Computed values

crystal, symmetry, theory, remark, result
B10C45H45 glass (ρ = 2.194 g/cm³), -, r2SCAN+rVV10, a learned potential made the glass; the glass is under strong stress, Cahill-Pohl minimum thermal conductivity at 300 K 2.1 W/(m K); Cahill-Pohl minimum thermal conductivity at high temperature 4.7 W/(m K); longitudinal speed of sound 12.3 km/s; transverse speed of sound 6.74 km/s
YAgTeSe, P2_1, r2SCAN and r2SCAN+rVV10, signs depend on the cell's orientation, Pockels coefficient (r52) -0.35 pm/V; Pockels coefficient (r41) 0.26 pm/V